Computed values

Crystal	Space group	Functional	Result
tetragonal cadmium copper titanium selenide CdCuTiSe4	No. 82	DFT-PBEsol	unit-cell volume 342.2 Å³; number of formula units Z 2
cubic rubidium magnesium mercury fluoride Rb2MgHgF6	No. 225	rMS-RPBEl	unit cell volume 682.4 Å³; number of formula units Z 4